compound, space group, theory, result
ordered NiZr0.5Ti0.5, C2/m, DFT (r2SCAN), unit cell volume 241.4 Å³; number of atoms in the cell 16
Pd2PtAl, P4/mmm, hybrid DFT (HSE06), unit-cell volume 57.78 Å³; number of formula units Z 1
cubic Laves phase LaRu2, -, "PET-OMat (a learned potential that was trained on PBE), at its own relaxed structure and not DFT's", cell volume V (24 atoms) 457.4 Å³
V3Cr2W7, Immm, PET-OMAD-S (machine-learned potential), conventional cell volume 342.0 Å³; number of atoms in the cell 24; volume per atom 14.25 Å³
LuScCu2O4, P-3m1, r2SCAN+D3(BJ), cell volume V (Z = 1) 107.7 Å³
Sc3InS6, C2/c, hybrid DFT (HSE06), conventional cell volume 875.2 Å³; number of formula units Z 4
MnIrSn, F-43m, DFT (r2SCAN), volume of the unit cell 231.6 Å³; number of atoms in the cell 12; volume per atom 19.30 Å³
HfZr5C2P2, Amm2, PET-OMAD-S (machine-learned potential), cell volume 321.5 Å³; number of formula units Z 2
zincblende CdS, -, PBE+D3(BJ), unit cell volume (8 atoms) 201.2 Å³
Ga3AlAs4, P-4m2, DFT (PBEsol), unit-cell volume 182.2 Å³; number of formula units Z 1; volume per atom 22.77 Å³
Mn2CoAl, F-43m, DFT (r2SCAN), unit-cell volume (16 atoms) 198.9 Å³
Al4P2AsSb, R3m, r2SCAN+rVV10, volume of the conventional unit cell (hexagonal axes) 552.2 Å³; number of atoms in the cell 24